## Cu3Sb (tricopper antimonide) (I4/mmm), at the lattice parameters of Ni3Sb
r2SCAN results
mean distance to the nearest neighbour: 2.595 Å
mean distance from the Cu site to its 12 nearest neighbours: 2.610 Å

## Pb4SnSSe4 (I4/m), (100) surface, 9.5 Å film
HSE06 results
mean distance to the nearest neighbour: 2.805 Å
distance between the film's outermost nuclei: 8.509 Å
shortest distance between two atoms: 2.761 Å

## In5Sn6 (C2/m), (100) surface, 9.1 Å film
PBEsol results
mean distance to the nearest neighbour: 3.059 Å
distance between the film's outermost nuclei: 8.160 Å
shortest distance between two atoms: 2.961 Å

## Zn5Au2Ir(100) slab (I4/mmm), 10.0 Å thick film
r2SCAN results
mean distance to the nearest neighbour: 2.589 Å
shortest distance between two atoms: 2.510 Å

## AlInAsSb (Pmm2), +2.4% axial strain along [010] at fixed cross-section
r2SCAN results
mean distance to the nearest neighbour: 2.637 Å
shortest distance from As to its first shell of neighbours: 2.521 Å
longest distance from As to its first shell of neighbours: 2.689 Å

## Cu7Mn (I4/mmm), at the lattice parameters of MnPt7
PBEsol results
mean distance to the nearest neighbour: 2.752 Å
mean distance from the Cu site to its 12 nearest neighbours: 2.757 Å

## Pt5Mg (Cmmm), +1.5% axial strain along [100] at fixed cross-section
r2SCAN results
mean distance to the nearest neighbour: 2.755 Å
shortest distance from Pt to its first shell of neighbours: 2.733 Å
longest distance from Pt to its first shell of neighbours: 2.906 Å

## ZrHf2S4Te2 (C2/m), nanosheet, layer count 2
HSE06+D3 results
mean distance to the nearest neighbour: 2.604 Å
height between the outermost atoms: 10.15 Å
mean spacing of the layers: 6.511 Å